{"compound": "tetragonal Fe2NdSi2", "space_group": "I4/mmm, no. 139", "method": "r2SCAN", "cell volume V (10 atoms) [Å³]": 164.9}
{"compound": "trigonal Ga3InSe4", "space_group": "P3m1, no. 156", "method": "PET-OMat-S+D3(BJ) (machine-learned potential)", "cell volume V (8 atoms) [Å³]": 205.3}
{"compound": "PbAu2S4", "space_group": "I41/a", "method": "r2SCAN", "cell volume V [Å³]": 626.4, "number of formula units Z": 4}
{"compound": "orthorhombic Hg5Se5TeZn", "space_group": "Pmm2, no. 25", "method": "r2SCAN", "cell volume V (12 atoms) [Å³]": 353.1}
{"compound": "MgCd3S2Se2", "space_group": "R3m", "method": "WC", "cell volume V (hexagonal axes) [Å³]": 492.6, "number of formula units Z": 3}
{"compound": "cubic potassium cadmium fluoride", "method": "PET-OMat-S (machine-learned potential)", "cell volume V [Å³]": 89.25, "number of atoms in the cell": 5}
{"compound": "Ti2NbZn", "space_group": "Cmmm", "method": "r2SCAN", "cell volume V [Å³]": 131.4, "number of formula units Z": 2}
{"compound": "monoclinic TiSi2 (titanium disilicide)", "space_group": "P21/m, no. 11", "method": "HSE06", "cell volume V (6 atoms) [Å³]": 84.05, "volume per atom [Å³]": 14.01}
{"compound": "ZrSi2", "space_group": "Cmcm", "method": "PBEsol", "cell volume V (Z = 4) [Å³]": 195.7}
{"compound": "trigonal Ge11Si", "space_group": "P3m1, no. 156", "method": "PBE", "cell volume V [Å³]": 283.3, "number of formula units Z": 1}
{"compound": "rhombohedral AlCaSn5", "space_group": "R-3m, no. 166", "method": "r2SCAN", "cell volume V (hexagonal axes, 42 atoms) [Å³]": 1314}
{"compound": "tetragonal AsCuIn2Te2", "space_group": "I-4m2, no. 119", "method": "r2SCAN+rVV10", "cell volume V (12 atoms) [Å³]": 351.1, "volume per atom [Å³]": 29.26}
{"compound": "tetragonal Al2AsSb", "space_group": "I-42d, no. 122", "method": "r2SCAN", "cell volume V (16 atoms) [Å³]": 415.7}
{"compound": "monoclinic Hg2MgSe3", "space_group": "Cc, no. 9", "method": "r2SCAN", "cell volume V (24 atoms) [Å³]": 682.3}
{"compound": "Rb3Tl2AgBr6", "space_group": "C2/m", "method": "r2SCAN+rVV10", "cell volume V [Å³]": 846.7, "number of atoms in the cell": 24}
{"compound": "orthorhombic C3Nb2Zr", "space_group": "Immm, no. 71", "method": "r2SCAN", "cell volume V [Å³]": 141.5, "number of atoms in the cell": 12}